Calculated properties

[PBEsol+DMFT] Ti₂ZnCdMg₄ [P4/mmm], superlattice, 1/1 stacking (remark: not the ground state): max. long-lived d moment (PM state) = 1.150 Bohr magnetons, max. instantaneous d moment = 2.115 Bohr magnetons, QP mass enhancement = 1.935
[PBEsol+DMFT] CrPd₄(001) surface [I4/m], thickness t = 3.9 Å (remark: not the ground state): max. long-lived d moment (PM state) = 4.481 Bohr magnetons, max. instantaneous d moment = 4.548 Bohr magnetons
[PBEsol+DMFT] PtPd₂Al [P4/mmm]: max. long-lived d moment (PM state) = 0.043 Bohr magnetons, max. instantaneous d moment = 0.734 Bohr magnetons, QP mass enhancement = 1.042
[PBEsol+DMFT] Ti₄WCu₃ [P4/mmm], -4.5% equibiaxial strain in (100): max. long-lived d moment (PM state) = 0.518 Bohr magnetons, max. instantaneous d moment = 1.741 Bohr magnetons, QP mass enhancement = 1.320
[PBEsol+DMFT] Sc₄CoAg₃ [P4/mmm]: max. long-lived d moment (PM state) = 0.343 Bohr magnetons, max. instantaneous d moment = 1.460 Bohr magnetons, QP mass enhancement = 1.162
[PBEsol+DMFT] Hf3FeIr2 [P4/mmm], +2.4% biaxial strain in the (001) plane, other dimensions held: max. long-lived d moment (PM state) = 1.052 Bohr magnetons, max. instantaneous d moment = 1.907 Bohr magnetons, QP mass enhancement = 2.030
[PBEsol+DMFT] Ti₆Al₂C [Fm3̄m]: max. long-lived d moment (PM state) = 0.272 Bohr magnetons, max. instantaneous d moment = 1.635 Bohr magnetons, QP mass enhancement = 1.238
[PBEsol+DMFT] TaMoC₂ [P2]: max. long-lived d moment (PM state) = 0.136 Bohr magnetons, max. instantaneous d moment = 1.717 Bohr magnetons, QP mass enhancement = 1.059
[PBEsol+DMFT] NiAg2CuO4 [P2/m]: max. long-lived d moment (PM state) = 1.798 Bohr magnetons, max. instantaneous d moment = 1.852 Bohr magnetons
[PBEsol+DMFT] HfTiC₂ [Pmmn]: max. long-lived d moment (PM state) = 0.044 Bohr magnetons, max. instantaneous d moment = 1.475 Bohr magnetons, QP mass enhancement = 1.022
[PBEsol+DMFT] Mo: max. long-lived d moment (PM state) = 0.093 Bohr magnetons, max. instantaneous d moment = 1.751 Bohr magnetons, QP mass enhancement = 1.101
[PBEsol+DMFT] MoFeIr₂ [I4̄m2]: max. long-lived d moment (PM state) = 0.607 Bohr magnetons, max. instantaneous d moment = 1.960 Bohr magnetons, QP mass enhancement = 1.369
[PBEsol+DMFT] VRuCuZn [F4̄3m]: max. long-lived d moment (PM state) = 0.683 Bohr magnetons, max. instantaneous d moment = 1.979 Bohr magnetons, QP mass enhancement = 1.456
[PBEsol+DMFT] Ca₂VO₃ [C2/m], Ti_V, substituted fraction x = 1/8: max. long-lived d moment (PM state) = 2.916 Bohr magnetons, max. instantaneous d moment = 2.991 Bohr magnetons
[PBEsol+DMFT] La₂NiHfO₆ [R3̄] (remark: not the ground state): max. long-lived d moment (PM state) = 1.868 Bohr magnetons, max. instantaneous d moment = 1.908 Bohr magnetons
[PBEsol+DMFT] C54 TiGe₂: max. long-lived d moment (PM state) = 0.085 Bohr magnetons, max. instantaneous d moment = 1.637 Bohr magnetons, QP mass enhancement = 1.114
[PBEsol+DMFT] Ti₄Mn₃Pd [P4/mmm], -1.6% uniaxial strain parallel to [110]: max. long-lived d moment (PM state) = 0.632 Bohr magnetons, max. instantaneous d moment = 2.066 Bohr magnetons, QP mass enhancement = 1.447
[PBEsol+DMFT] Mg₄MnSe₄Te [I4̄]: max. long-lived d moment (PM state) = 4.841 Bohr magnetons, max. instantaneous d moment = 4.858 Bohr magnetons
[PBEsol+DMFT] NaFeP [P4/nmm], at 4.5 gigapascals: max. long-lived d moment (PM state) = 0.218 Bohr magnetons, max. instantaneous d moment = 1.700 Bohr magnetons, QP mass enhancement = 1.373
[PBEsol+DMFT] TaRuBi [F4̄3m]: max. long-lived d moment (PM state) = 0.000 Bohr magnetons, max. instantaneous d moment = 1.441 Bohr magnetons
[PBEsol+DMFT] W2IrNi [Pmm2]: max. long-lived d moment (PM state) = 0.068 Bohr magnetons, max. instantaneous d moment = 1.061 Bohr magnetons, QP mass enhancement = 1.109
[PBEsol+DMFT] LiMnPO₅ [P1̄], Si_P, substituted fraction x = 1/4: max. long-lived d moment (PM state) = 2.844 Bohr magnetons, max. instantaneous d moment = 3.067 Bohr magnetons
[PBEsol+DMFT] Ag₂RuBr₆ [R3̄]: max. long-lived d moment (PM state) = 1.598 Bohr magnetons, max. instantaneous d moment = 2.049 Bohr magnetons
[PBEsol+DMFT] WTaMo₄ [Cmmm]: max. long-lived d moment (PM state) = 0.050 Bohr magnetons, max. instantaneous d moment = 1.735 Bohr magnetons, QP mass enhancement = 1.061